First-principles data

Q: What does SevenNet-l3i5 (machine-learned potential) give for hexagonal FH$_{2}$Y (space group P6/mmm, hexagonal)?
A: The unit-cell volume (Z = 1) is 56.42 Å³.

Task: estimate the HISS result for orthorhombic CaP$_{2}$Pd$_{2}$Sr (space group Pmm2, orthorhombic).
Answer: unit-cell volume 125.7 Å³ and number of formula units Z 1